Simulation summary

Within r2SCAN meta-GGA, KLiMoO$_4$ (potassium lithium molybdenum oxide) (space group P6$_3$, no. 173) is found to have a cell volume (Z = 2) of 240.5 Å³.
Within HISS, ZrRuCoSi$_2$ (zirconium ruthenium cobalt silicide) (space group I$\bar{4}$m2, no. 119) is found to have a cell volume of 141.4 Å³ and a number of formula units Z of 2.
Within DFT-LDA, RbNaPb$_2$As$_2$ (rubidium sodium lead arsenide) (space group Cm, no. 8) is found to have a cell volume of 351.4 Å³ and a number of formula units Z of 2.
In$_3$GaAlP$_5$ (indium gallium aluminum phosphide) (space group Cm, no. 8) was studied in TM, where its cell volume (20 atoms) equals 462.5 Å³.
Ca2CuZn2P3 (space group P63/mmc) was studied in HSE06 hybrid DFT, where its cell volume (16 atoms) equals 304.0 Å³.
the Tm-Tb-Co-Al compound TmTb$_2$Co$_3$Al$_8$ (space group Immm, no. 71) was studied in DFT (PBE), where its cell volume (28 atoms) equals 494.5 Å³.
ScCrF$_6$ (scandium chromium fluoride) (space group Fm$\bar{3}$m, no. 225) was studied in r2SCAN+U, where its cell volume (32 atoms) equals 480.3 Å³ and its volume per atom equals 15.01 Å³.
Nb3RuCN2 (space group I4mm) was studied in SevenNet-0 (machine-learned potential), where its cell volume (14 atoms) equals 169.2 Å³ and its volume per atom equals 12.09 Å³.
Within DFT (PBEsol), InGa$_2$Al$_3$P$_6$ (indium gallium aluminum phosphide) (space group P1, no. 1) is found to have a cell volume (Z = 1) of 253.3 Å³.
Mn$_3$Ir$_9$B$_4$ (manganese iridium boride) (space group P$\bar{6}$m2, no. 187) was studied in r2SCAN meta-GGA, where its cell volume (Z = 1) equals 199.7 Å³.
the Sc-Ti-V-Pt compound Sc$_4$TiVPt$_6$ (space group C2/m, no. 12) was studied in r2SCAN meta-GGA, where its cell volume equals 404.8 Å³ and its number of formula units Z equals 2.
Within r2SCAN+rVV10, CaCrTeO6 (space group P312) is found to have a cell volume (9 atoms) of 111.3 Å³.